- bct indium, (001) biaxial strain, ε = +0.5%: DFT (PBEsol) density 7.426 g/cm³, mean distance to the closest neighbouring atom 3.276 angstrom, strain component in the direction normal to (001) -0.690 %; vs observed: unstrained In (distorted cubic close-packed, I4/mmm): density = 7.29 g/cm³ (298 K)
- Ru₄TiSc₄Sr in P4/nmm, #129: r2SCAN meta-GGA density 5.44 g/cm³, cohesive energy 5.29 eV per atom, Fermi-level density of states 0.49 per eV per atom
- CaPdF6 in R-3: r2SCAN+U density 3.80 g/cm³, energy above the convex hull of competing phases -84 meV/atom; vs observed: density = 3.8 g/cm³ (LiSbF6 type, direct density measurement)
- SnLuCs in P4/nmm, #129: r2SCAN meta-GGA density 5.63 g/cm³, energy above the convex hull of competing phases 28 meV/atom, cohesive energy 3.24 eV per atom